1. KNa2CuO2 (space group I4mm, tetragonal): DFT-r2SCAN isochoric specific heat at 298 K 0.726 J/(g K)
2. SrAgF5 (space group C2/c, monoclinic): DFT-r2SCAN isochoric specific heat at 298 K 0.533 J/(g K)
3. GdMnO3 (space group Pnma, orthorhombic): r²SCAN+U isochoric specific heat at 298 K 0.382 J/(g K)
4. Sr6Te3SeS2 (space group C2/m, monoclinic): r²SCAN+rVV10 isochoric specific heat at 298 K 0.276 J/(g K)
5. Li3NbO4 (space group Pmn2_1, orthorhombic): DFT-r2SCAN isochoric specific heat at 298 K 0.810 J/(g K)
6. Pr(SO4)Cl (space group P2_1/c, monoclinic): DFT-r2SCAN isochoric specific heat at 298 K 0.452 J/(g K)
7. Sr2YAg5S6 (space group C2/m): DFT-r2SCAN isochoric specific heat at 298 K 0.333 J/(g K)
8. NaAl(CO3)(OH)2 (space group Imma, orthorhombic): DFT-r2SCAN isochoric specific heat at 298 K 0.956 J/(g K)